According to r2SCAN-L, monoclinic LiCoFeO3 (C2) (remark: another spin order may be lower) has a total magnetic moment of 1.00 μB/formula unit.
At the r2SCAN+U level, tetragonal Fe3In2F15 (P4/mmm) shows a magnetic moment of 0.00 μB per formula unit.
According to r2SCAN+U, monoclinic Ca3Ni3(AsO4)4 (P2_1/c) has a total magnetic moment of 0.00 μB/formula unit.
At the r2SCAN level, Zn3FeTe4 (P-4m2) shows a magnetic moment per formula unit of 0.00 μB.